Calculated properties

When a free-standing 2D crystal of Bi2O2ClBr (in-plane εxx = εyy = -1%) is calculated with DFT (LDA), the lowest optical phonon at the zone centre (negative if imaginary) is 70.87 cm⁻¹.
We ran r²SCAN+rVV10 on AlInLi2Te4 in I-4 and found that its electrons per atom (filled shells, Te 5p) is 4.6 and its band centre from the valence band top (filled shells, Te 5p) is -1.63 eV.
We ran r²SCAN+U on Rb8Fe2O7 in P21/c and found that its energy above hull is 0.0 meV/atom and its density is 4.11 g/cm³.
When Sn4TeS3 in Pm is calculated with r²SCAN+rVV10, the net moment is 0.0 μB per atom.
When PdHf3 in Cmcm is calculated with r²SCAN, from the Fermi surface, the mean plasma frequency is 2.44 eV.
We ran DFT-r2SCAN on Pb2SnLa6 in Amm2 (fixed La6GePb2 cell) and found that its mean distance to the nearest neighbour is 3.207 Å and its mean distance from the Sn site to its 8 nearest neighbours is 3.246 Å.
When a neutral O-site vacancy (V_{O}) in CrKO2 in P63/mmc (32-atom host supercell) is calculated with DFT-HSE06 (remark: not the ground state), the theoretical widest gap near the Fermi level is 2.210 eV, the theoretical gap between filled and empty levels is 2.210 eV, the net spin moment of the cell is 24 μB and the largest spin moment on one atom is 2.655 μB.
When BeZnS2 in Pna21 is calculated with DFT-r2SCAN, the energy above hull is 14 meV/atom, the cohesive energy is 3.88 eV/atom and the density is 3.42 g/cm³.
When Na5MoO4N in Cmcm is calculated with DFT-r2SCAN, the mean electron mass is 3.40 electron masses.
We ran r²SCAN+U on Ba2NiPaO6 in Fm-3m and found that its wavelength (dip in reflectance) is 700 nm and its reflectance (dip in reflectance) is 4 %.
When PtRuW2 in P4/mmm is calculated with DFT-PBEsol (remark: without LO-TO splitting), the top optical phonon is 215 cm⁻¹.
We ran DFT-r2SCAN on CoFe3W2 in P63/mmc and found that its volume is 13 Å³ per atom.
When a free-standing 2D crystal of VOBr2 in Immm (3-layer stack) is calculated with r²SCAN+rVV10, the cleavage energy is 0.3 J/m².
When the (10-14) surface of ZrCaO3 in R-3c (O termination above CaZrO) is calculated with DFT-r2SCAN, the outer atoms move out from slab middle (O) is -0.29 Å.
When ZrBiO4 in P-1 is calculated with DFT-r2SCAN, the highest polar longitudinal frequency is 734 cm-1.
We ran DFT-r2SCAN on Al2Pt4MgLa in R-3m and found that its theoretical band gap is 0.0 eV.
When Ba2EuPaO6 in P21/c is calculated with DFT-r2SCAN, the energy of formation is -3.4 eV per atom.
When Al2InZr in I-4m2 is calculated with DFT-PBEsol, the elastic Debye temperature is 448.7 K.
We ran PET-MAD-S 1.6 (machine-learned potential) on delafossite CoPdO2 (+2.4% equibiaxial strain in (0001), other strain components zero) and found that its lowest optical phonon at the zone centre (negative if imaginary) is 152.7 cm⁻¹.
Experiment gives NbC (Fm-3m) a C44 of 150 GPa (rock salt, single crystal). When rock-salt NbC in Fm-3m is calculated with vdW-DF-cx, the elastic constant C33 is 710 GPa, the elastic constant C44 is 172 GPa and the elastic constant C66 is 172 GPa.
When Zn6Mg3Ba2 in Cmmm is calculated with DFT-r2SCAN, the mean Bader basin volume (Ba) is 29.9 Å³, the mean Bader basin volume (Mg) is 12.1 Å³ and the mean Bader basin volume (Zn) is 30.2 Å³.
We ran r²SCAN+rVV10 on a W5Si3 (110)/HfSe2 (0001) junction and found that its shortest distance across is 2.60 Å and its interface dipole is -0.331 eV.
When Ca3FeN3 in P63/m (at 300 K) is calculated with DFT-r2SCAN, the frequency below which heat is carried (50%) is 75 cm-1 and the frequency below which heat is carried (90%) is 175 cm-1.
We ran DFT-r2SCAN on Rh5Mg3Si2 in P4/mbm and found that its plasma frequency is 3.13 eV, its rms Fermi velocity is 4.17 ×10⁵ m/s, its resistivity times mean free path is 23.7 ×10⁻¹⁶ Ω m², its lowest plasma frequency is 2.48 eV, its highest plasma frequency is 4.13 eV and its resistivity times mean free path along best axis is 13.7 ×10⁻¹⁶ Ω m².